DFT results

According to r²SCAN+rVV10, PtSi2As4 (R-3) has a density of 6.24 g/cm³, an energy above competing phases of 18 meV/atom and a cohesive energy of 4.30 eV/atom.
Experimentally, unstrained Ti (P63/mmc) has a resistivity of 43 μΩ cm (295 K, bulk pure metal). At the DFT (PBEsol) level, alpha-Ti (P63/mmc) ((10-10) plane strained biaxially by +1%) shows a phonon-limited resistivity at 300 K of 50 μΩ cm.
According to r²SCAN+rVV10, Bi2Sn3Se6 (R-3m) (remark: without LO-TO splitting) has a top optical phonon of 174 cm-1.
According to DFT (r2SCAN), Ni2Ge (P63/mmc) ((0001) plane strained biaxially by -2%) has a lowest optical phonon at the zone centre (negative if imaginary) of 93.57 cm⁻¹.